DFT results

La2 Pt6 Sb1 Si1 in Pmmn, orthorhombic; r2SCAN; volume of the conventional unit cell: 418.0 Å³; number of formula units Z: 2; volume per atom: 20.90 Å³
rutile NbO2 in P42/mnm; PBEsol; volume of the conventional unit cell (Z = 2): 69.93 Å³
Cu2ZnSnO4 in I-4; PBEsol; volume of the conventional unit cell (16 atoms): 204.1 Å³; volume per atom: 12.76 Å³
Cu1 Hf1 Se3 Tl1 in Cmcm, orthorhombic; r²SCAN+rVV10; volume of the conventional unit cell: 557.3 Å³; number of formula units Z: 4